| Crystal | Space group | Case | Theory | Largest spin moment on one atom [μB] |
|---|---|---|---|---|
| trigonal NaCuMnTeSe | P3m1, No. 156 | 3/3 SL | DFT-r2SCAN | 4.361 |